Calculated properties

Bi₂Te₃ (Cm, no. 8); SCAN+rVV10; cell volume V (Z = 2): 349.0 Å³
KZnSO₄F (P6₃, no. 173); r2SCAN; cell volume V: 242.9 Å³; number of formula units Z: 2; volume per atom: 15.18 Å³
Zn₉Ni₂Y₃ (Immm, no. 71); r²SCAN+rVV10; cell volume V (28 atoms): 462.8 Å³
SnGe₂C₄Si (Ama2, no. 40); r2SCAN; cell volume V: 400.0 Å³; number of formula units Z: 4
Mg2SiO4 (Fddd); r2SCAN; cell volume V (Z = 8): 583.0 Å³
Zr6Zn23Si (Fm-3m); r2SCAN; cell volume V: 1848 Å³; number of formula units Z: 4
AlB2-type MgB2 (P6/mmm); LDA; cell volume V: 27.62 Å³; number of atoms in the cell: 3
SnHf₂SiO₈ (I4̄m2, no. 119); PBE; cell volume V (24 atoms): 292.0 Å³; volume per atom: 12.17 Å³
LiBSe₂ (P3m1, no. 156); SevenNet-l3i5 (machine-learned potential); cell volume V: 72.79 Å³; number of atoms in the cell: 4; volume per atom: 18.20 Å³
ZnSc2GeN4 (I-4); vdW-DF3-opt1; cell volume V: 203.5 Å³; number of formula units Z: 2
NbTeSCl2 (Cm); r2SCAN; cell volume V: 521.6 Å³; number of atoms in the cell: 20
aragonite-type BaCO₃; r²SCAN+D3; cell volume V: 301.0 Å³; number of atoms in the cell: 20
Hf2NbTe6 (C2/m); r²SCAN+rVV10; cell volume V (Z = 2): 541.4 Å³; volume per atom: 30.08 Å³
AgNaCl₂ (P4/mmm, no. 123); PBE+D3(BJ); cell volume V: 86.16 Å³; number of formula units Z: 1
Hg₂AgBTe₄ (I4̄, no. 82); PBEsol; cell volume V (Z = 2): 459.4 Å³
CTe₂ (Ibam, no. 72); PET-OMAD-S+D3(BJ) (machine-learned potential) (remark: doubtful: it relaxed to a cell whose proportions differ from the given one's by over 8%); cell volume V: 308.0 Å³; number of formula units Z: 4; volume per atom: 25.67 Å³
Li3F2 (P-3m1); r²SCAN+rVV10; cell volume V (Z = 1): 50.70 Å³
Pd₂V₅ (I4/mmm, no. 139); PBEsol; cell volume V (14 atoms): 188.1 Å³
PdRb₂C₂ (P3̄m1, no. 164); MACE-MPA-0 (machine-learned potential); cell volume V (Z = 1): 128.4 Å³
MoW₃ (Immm, no. 71); EAM (force field); cell volume V: 127.1 Å³; number of formula units Z: 2
SiGe2 (C2221); Tersoff (force field); cell volume V (24 atoms): 491.5 Å³
Zr₄C₃N (Pm3̄m, no. 221); PBE; cell volume V: 102.7 Å³; number of atoms in the cell: 8
Zn₂SrO₃ (Immm, no. 71); HSE06; cell volume V (12 atoms): 149.4 Å³; volume per atom: 12.45 Å³
C₂H₆N₈O₅ (P1̄, no. 2); r²SCAN+rVV10; cell volume V (Z = 2): 386.8 Å³; volume per atom: 9.210 Å³